Compound	Space group	Functional	Result
LaPd4ZnAl2	R-3m	DFT (r2SCAN)	imaginary part of the interband dielectric function at 3 eV 6.8; imaginary part of the interband dielectric function at 5 eV 6.1
beta-Na₂CuP₂O₇	-	r2SCAN+U	E(lowest collinear) − E(spin spiral) 0.0 meV per magnetic atom; angle away from parallel or antiparallel alignment for the spiral's nearest rotating spins 0.00 deg; turn angle per unit length of the magnetic spiral 0 ° per nm